Ba2GeBi2 (P21/c) by r²SCAN+rVV10 → m_e* at 7° from c 0.22 m_0, m_n* at 7° to the bc-plane normal 0.80 m_0, m_e* along b 1.1 m_0